Within HSE06, Zr3Hf3As3P2N in Cm is found to have a volume of the unit cell (24 atoms) of 426.8 Å³.